Computed values

PET-OMAD-S (machine-learned potential) predicts that monoclinic Cu2InAlO4 (space group C2/m, no. 12) has a B_0 of 152 GPa. rev-vdW-DF2 gives cubic Rh3In (space group Pm-3m, no. 221) a D(E) averaged from about 0.2 eV below to about 0.2 eV above E_F of 1.185 states/eV per atom and a ⟨v_F⟩ of 2.868 10⁵ m/s. hybrid DFT (HSE06) predicts that C replacing O in quartz-type BAsO4 (Wyckoff position 6c at (0.13, 0.72, 0.29)) (remark: further charges may be stable) has a double acceptor level (−1/−2) above E_v of 5.30 eV and a double acceptor level (−1/−2) below E_c of 1.27 eV. r²SCAN+U predicts that trigonal Cs3Cd2PuCl9 (space group P-3m1, no. 164) has a magnitude of the Pu spin magnetic moment with spin-orbit coupling of 4.96 Bohr magnetons. r²SCAN+rVV10 predicts that rhombohedral K4CdCl6 (space group R-3c, no. 167) has a √⟨u²⟩ per Cartesian component for K at 0 K of 0.067 angstrom, a √⟨u²⟩ per Cartesian component for Cd at 0 K of 0.044 angstrom and a √⟨u²⟩ per Cartesian component for Cl at 0 K of 0.064 angstrom. r²SCAN+rVV10 gives tetragonal RbEuBr3 (space group I4/mcm, no. 140) a local magnetic moment on Eu of 6.88 Bohr magnetons. r²SCAN with HSE06 band edges gives the F-terminated diamond(110)–Ru interface (remark: this method failed its lab check) a Schottky barrier to the conduction band of 1.29 eV and a Schottky barrier to the valence band of 4.01 eV. strained cells' stresses (r²SCAN) gives monoclinic Zn3Se2S (space group Cc, no. 9) a P-wave modulus (AMSET input) of 114 GPa. DFT (r2SCAN) gives tetragonal Ba2Au3Sn4Bi (space group P-4m2, no. 115) a Ba-site V_zz of -3.23 ×10²¹ V/m², an asymmetry parameter of the electric field gradient at Ba of 0.37, an absolute value of the nuclear quadrupole coupling constant of barium of 18.5 MHz, a Ba NQR frequency ν_NQR (highest line) of 9.43 MHz, a Bi-site V_zz of -40.9 ×10²¹ V/m² and an asymmetry parameter of the electric field gradient at Bi of 0.00. DFT (r2SCAN) predicts that tetragonal KPN2 (space group I-42d, no. 122) has an electron effective mass m_n* (density of states) of 1.3 m_e, a N_C (300 K) of 3.8e+19 cm⁻³, an energy distance from the lowest conduction band to the next of 0.46 eV, a hole eff. mass of 1.1 m_e, a density of states effective mass of holes of 1.7 m_e and an effective density of states for holes at T = 300 K of 5.6e+19 cm⁻³. r²SCAN+U predicts that tetragonal Sr2LaFe2O7 (space group I4/mmm, no. 139) has a Sr-site V_zz of -3.70 ×10²¹ V/m², an asymmetry parameter of the electric field gradient at Sr of 0.00, an absolute value of the nuclear quadrupole coupling constant of strontium of 27.3 MHz, a Sr NQR frequency ν_NQR (highest line) of 4.54 MHz, a La-site V_zz of 0.27 ×10²¹ V/m² and an asymmetry parameter of the electric field gradient at La of 0.00. DFT (r2SCAN) gives triclinic FeSi4As4 (space group P1, no. 1) a shear modulus of 81.2 GPa, a modulus of elasticity of 191 GPa, a Poisson's ratio of 0.18, a density of 4.81 g cm⁻³, an inverse volume compressibility of 99.4 GPa and a universal anisotropy factor A_U of 0.37. DFT (r2SCAN) predicts that monoclinic Ca2TiNbO6 (space group P21/c, no. 14) has a formation enthalpy of -3.3 eV/atom. DFT (r2SCAN) predicts that orthorhombic Ca2TaWN5 (space group Cmc21, no. 36) (remark: signs depend on the cell's orientation) has a r33^ion of -2.26 pm/V, a r51^ion of 1.61 pm/V, a r23^ion of -3.02 pm/V, a r42^ion of 1.02 pm/V and a r13^ion of -1.68 pm/V. r²SCAN with HSE06 band edges predicts that the O vacancy in cubic Ca3In2Si3O12 (space group Ia-3d, no. 230) (growth conditions most conducive to defect formation) (remark: further charges may be stable) has a formation energy at the VBM for charge state +2 of -4.00 eV, a formation energy at the VBM for charge state +1 of -0.36 eV and a formation energy at the VBM for charge state 0 of 2.52 eV. OFR2 predicts that tetragonal Ta2Mn (space group I4/mmm, no. 139) has a formation enthalpy of -0.2 eV/atom. DFT (r2SCAN) gives F replacing O next to N replacing O in m-ZrO2 (remark: F_O–N_O(+5) may not be converged) a transition level (+5/+3) above E_v of 0.52 eV. PET-OMat-S (machine-learned potential) gives trigonal Zn2STe (space group P3m1, no. 156) (-1.2% biaxial strain parallel to (11-20)) an E(ε) − E(0) of 2.247 meV/atom and a direction-averaged in-plane stress σ_ip (positive for tension) of -1.191 GPa. DFT (r2SCAN) predicts that orthorhombic Y4InGa3 (space group Pmm2, no. 25) has a stiffness matrix element C44 of 41.3 GPa, a stiffness matrix element C55 of 43.3 GPa and a stiffness matrix element C66 of 71.4 GPa. r²SCAN + SOC gives holes in Zn(OH)F (space group Pnma) an absolute Seebeck coefficient S(T = 600 K) at doping level N = 1e+18 cm⁻³ of 736 μV/K, an absolute Seebeck coefficient S(T = 600 K) at doping level N = 1e+19 cm⁻³ of 538 μV/K, an absolute Seebeck coefficient S(T = 600 K) at doping level N = 1e+20 cm⁻³ of 341 μV/K and an absolute Seebeck coefficient S(T = 600 K) at doping level N = 1e+21 cm⁻³ of 151 μV/K. r²SCAN+rVV10 with HSE06 band edges predicts that a S self-interstitial in 3R-MoSeS (growth conditions most conducive to defect formation) has a ΔH_f (E_F = E_VBM + E_g/2) of 3.40 eV. DFT (r2SCAN) gives trigonal LiTlPbF6 (space group P312, no. 149) an energy above hull (E_hull) of 51 meV/atom, a cohesive energy of 3.74 eV/atom, a density of 6.41 g cm⁻³ and a DFT+SOC formation energy of -2.375 eV/atom. hybrid DFT (HSE06) gives Al5O6(BO3) (space group Cmc21) a computed E_gap of 6.8 eV. DFT (r2SCAN) predicts that YCu2Al5 (space group Immm) has a stiffness matrix element C11 of 181 GPa, a stiffness matrix element C12 of 60.6 GPa, a stiffness matrix element C13 of 53.8 GPa, a stiffness matrix element C22 of 204 GPa, a stiffness matrix element C23 of 61.4 GPa and a stiffness matrix element C33 of 181 GPa.